Calculated properties

Calculations on LiTiPdIn in F-43m, no. 216 with DFT-PBEsol yield a unit-cell volume (16 atoms) of 248.1 Å³. Calculations on Ga2Al4P3N3 in P3m1, no. 156 with DFT-PBEsol yield a unit-cell volume (12 atoms) of 180.2 Å³.